r2SCAN run on orthorhombic copper disulfide (Pnnm, No. 58) finished: median phonon energy weighted by contribution to the resistivity at 77 K = 14 meV
r2SCAN run on La3Pd4Ge4 (Immm) finished: median phonon energy weighted by contribution to the resistivity at 77 K = 8.6 meV
r2SCAN run on Y2Mg2Ru (I4/mmm) finished: median phonon energy weighted by contribution to the resistivity at 77 K = 15 meV
r2SCAN run on tetragonal Ta-W compound Ta3W (P4/mmm, No. 123) finished: median phonon energy weighted by contribution to the resistivity at 77 K = 15 meV
r2SCAN run on tetragonal trimolybdenum phosphide (I-42m, No. 121) finished: median phonon energy weighted by contribution to the resistivity at 77 K = 16 meV
r2SCAN run on CaF2-type Ga2Pt finished: median phonon energy weighted by contribution to the resistivity at 77 K = 6.3 meV
r2SCAN run on hexagonal yttrium platinum phosphide YPtP (P-6m2, No. 187) finished: median phonon energy weighted by contribution to the resistivity at 77 K = 13 meV
r2SCAN run on orthorhombic Ho-Au-Al compound HoAuAl (Pnma, No. 62) finished: median phonon energy weighted by contribution to the resistivity at 77 K = 9.7 meV
r2SCAN run on TbPtSn (Pnma) finished: median phonon energy weighted by contribution to the resistivity at 77 K = 8.9 meV
PBEsol+SOC run on tetragonal Sr-Pt-In compound SrPtIn6 (P4/mmm, No. 123) finished: median phonon energy weighted by contribution to the resistivity at 77 K = 7.0 meV